Simulation summary

With r²SCAN+rVV10, we obtain for WO2Cl2 in No. 26 (ε_biax = -2% in the (100) plane) a softest optical mode frequency at q = 0 (negative if unstable) of 45.69 cm⁻¹.
Calculations on ordered Al0.5Ga0.5Sb0.25As0.75 in No. 25 with MACE-MPA-0+D3(BJ) (machine-learned potential) yield a softest optical mode frequency at q = 0 (negative if unstable) of 57.58 cm⁻¹.
With DFT-LDA, we obtain for InScS3 in No. 11 a softest optical mode frequency at q = 0 (negative if unstable) of 35.10 cm⁻¹.
With PET-MAD-S 1.6 (machine-learned potential), we obtain for ordered Ba0.5Sr0.5Te in No. 160 a softest optical mode frequency at q = 0 (negative if unstable) of 75.00 cm⁻¹, a lattice thermal conductivity at room temperature, averaged over x, y and z of 3.429 W/m-K, a 300 K lattice thermal conductivity (LTC) transverse to the c axis of 3.163 W/m-K, a c-axis phonon thermal conductivity κph at room temperature of 3.959 W/m-K and an isotropic average of the lattice thermal conductivity tensor at room temperature in the absence of isotopic disorder of 3.492 W/m-K.
With HSE03, we obtain for NbVAu2 in P4/mmm (+1.5% biaxial strain in the (110) plane, other dimensions held) a softest optical mode frequency at q = 0 (negative if unstable) of 62.27 cm⁻¹.
With r²SCAN, we obtain for Sc3SeO2 in No. 71 a softest optical mode frequency at q = 0 (negative if unstable) of -129.7 cm⁻¹.
With r²SCAN+D3(BJ), we obtain for ordered Ge0.5Sn0.5S1.5Te0.5 in No. 156 (ε_biax = -1.5% in the (0001) plane) a softest optical mode frequency at q = 0 (negative if unstable) of 24.84 cm⁻¹.
Calculations on Al2Co in No. 225 with r²SCAN yield a softest optical mode frequency at q = 0 (negative if unstable) of 278.7 cm⁻¹.